Simulation summary

crystal & symmetry & case & theory & remark & E$_{surf}$ [J m-2] \\
\hline
PtTe$_{5}$(1 0 3) surface & P2$_{1}$/m & - & r2SCAN+rVV10 & perhaps lowered by a distortion & 0.26 \\
ordered Sn$_{0.2}$Ge$_{0.8}$Te$_{0.8}$S$_{0.2}$(11-20) surface & R3m & - & r2SCAN+rVV10 & - & 0.49 \\
LaIrSi$_{3}$(1 0 0) surface & I4mm & - & r²SCAN & - & 1.30 \\
MgAlNbWN4 & Pbcm & (210) surface & r²SCAN & - & 2.48 \\
TbZnGe(11-28) surface & P6$_{3}$/mmc & - & r²SCAN & - & 1.33 \\
MnGa$_{3}$O$_{6}$(0 0 1) surface & P-1 & - & r²SCAN & - & 0.59 \\
MgFe$_{2}$PdO$_{6}$(10-14) surface & R3 & - & r2SCAN+U & may be polar & 1.55 \\
Au$_{3}$InAl(0 1 0) surface & P2$_{1}$/m & film 8.5 angstroms in thickness & GGA-PBEsol & - & 0.91 \\
Zr$_{5}$Mo(1 1 0) surface & P4/mmm & film 7.0 angstroms in thickness & HSE & doubtful: it includes the strain energy of another functional's geometry & 1.62 \\
Mn$_{3}$Rh(1 1 1) surface & Pm-3m & film 8.2 angstroms in thickness & r²SCAN & doubtful: it includes the strain energy of another functional's geometry & 2.43 \\
PrRhGe$_{2}$(0 0 1) surface & Cmcm & - & r²SCAN & - & 1.13 \\
Be$_{4}$TeO$_{7}$(1 1 0) surface & F-43m & a half layer of Be$_{2}$O$_{4}$ termination above Be$_{2}$TeO$_{3}$ & r²SCAN & - & 1.28 \\
ZrNi$_{4}$As$_{2}$(2 1 1) surface & P4$_{2}$/mnm & Ni termination above NiAs & r²SCAN & - & 1.52 \\
Ba$_{2}$SrCl$_{6}$(1 0 0) surface & Immm & film 10.1 angstroms in thickness & r²SCAN & - & 0.29 \\
Mg$_{3}$PtAl$_{3}$Ge$_{2}$(10-10) surface & P-62m & film 17.5 angstroms in thickness & HSE & doubtful: it includes the strain energy of another functional's geometry & 0.95 \\
Fr$_{2}$PoCl$_{4}$Br$_{2}$(1 0 1) surface & I4/mmm & film 12.4 angstroms in thickness & r²SCAN & - & 0.07 \\
Li$_{2}$AgGa$_{2}$(01-12) surface & R-3m & - & r²SCAN & - & 0.71 \\
BiV$_{3}$O$_{9}$(1 0 0) surface & C2/c & - & r2SCAN+rVV10 & - & 0.45 \\
Lu$_{2}$O$_{3}$(11-23) surface & R-3c & - & r²SCAN & - & 1.68 \\
InSb2S4Cl & C2/m & (20-1) surface, ending in half a plane of S over Sb2Cl & r2SCAN+rVV10 & - & 0.36 \\
LaCu$_{2}$Ga$_{5}$(1 0 0) surface & Immm & - & r²SCAN & - & 0.90 \\
CaCd$_{4}$Te$_{5}$(0 0 1) surface & I-4m2 & - & r2SCAN+rVV10 & - & 0.44 \\
TiPt2Zn & I4/mmm & (111) surface & r²SCAN & - & 2.09 \\
Bi$_{3}$OTe$_{3}$(12-32) surface & P6$_{3}$/m & - & r2SCAN+rVV10 & - & 0.38 \\
C$_{6}$N$_{16}$(10-12) surface & P6$_{3}$/m & - & r²SCAN & - & 0.05 \\
calcite-type GaBO$_{3}$(10-11) surface & - & a half layer of Ga termination above O & r²SCAN & - & 1.39 \\
PbBiOF$_{3}$(1 0 2) surface & P4/nmm & - & r²SCAN & - & 0.32 \\
Hf$_{3}$Ge$_{2}$(1 0 1) surface & P4/mbm & film 8.1 angstroms in thickness & SevenNet-l3i5 (machine-learned potential) & - & 1.72 \\
Y$_{3}$Fe$_{2}$Ru$_{4}$(1 0 -1) surface & P-1 & - & r2SCAN+rVV10 & - & 2.22 \\
CaLaIn$_{6}$(1 1 1) surface & Fm-3m & - & r²SCAN & - & 0.66 \\
CuMg$_{6}$Ni$_{11}$O$_{18}$(1 0 -1) surface & P-1 & - & r2SCAN+U & - & 1.43 \\
hexagonal ZrO & P-62m & (10-11) surface & GGA-PBEsol & - & 1.72 \\